Simulation summary

Al2TiO5 (space group C2/c) by DFT-r2SCAN -> conventional cell volume (Z = 4) 300.5 Å³
Mg₆S₅ (space group C2/m) by PET-MAD-S 1.6+D3(BJ) (machine-learned potential) -> unit-cell volume (22 atoms) 399.5 Å³, volume per atom 18.16 Å³
Sc2Zn3Ge (space group R-3m) by DFT-PBEsol -> volume of the unit cell (hexagonal axes) 294.1 Å³, number of atoms in the cell 18
Ag₅Bi (space group R32) by PET-OMat-S (machine-learned potential) -> cell volume V (hexagonal axes) 360.6 Å³, number of formula units Z 3, volume per atom 20.03 Å³